DFT results

* CdI2-type hafnium diselenide: optB88-vdW volume of the conventional unit cell 76.10 Å³, number of formula units Z 1
* lanthanum ruthenium boride LaRu4B4 in P4_2/n, no. 86: r2SCAN unit cell volume (18 atoms) 228.1 Å³, volume per atom 12.67 Å³